Calculated properties

Within r2SCAN, Y3Ni4Zn2 in C2/m is found to have a 4d orbital population per Y atom (occupied states) of 2.3, a centre of gravity of the occupied Y 4d states with respect to the Fermi energy of -2.20 eV, a 3d orbital population per Ni atom (occupied states) of 8.9, a centre of gravity of the occupied Ni 3d states with respect to the Fermi energy of -1.90 eV, a 3d orbital population per Zn atom (occupied states) of 9.9 and a centre of gravity of the occupied Zn 3d states with respect to the Fermi energy of -7.30 eV.
Within r²SCAN+U, tetragonal O6ScTaV in #102 is found to have a 2p orbital population per O atom (occupied states) of 4.9 and an occupied O 2p band center relative to the valence band maximum of -3.40 eV.
C8H8Br4 in P21/c was studied in r²SCAN+rVV10, where its 2p orbital population per C atom (occupied states) equals 3.1, its 1s orbital population per H atom (occupied states) equals 0.7, its occupied H 1s band center relative to the valence band maximum equals -5.29 eV, its 4p orbital population per Br atom (occupied states) equals 5.0 and its occupied Br 4p band center relative to the valence band maximum equals -2.81 eV.
triclinic Fe2Mn3O24P6Sb in #1 was studied in r²SCAN+U, where its 3d orbital population per Mn atom (occupied states) equals 4.8, its occupied Mn 3d band center relative to the valence band maximum equals -4.04 eV, its 3d orbital population per Fe atom (occupied states) equals 6.1, its occupied Fe 3d band center relative to the valence band maximum equals -3.41 eV, its 5s orbital population per Sb atom (occupied states) equals 0.7 and its occupied Sb 5s band center relative to the valence band maximum equals -11.59 eV.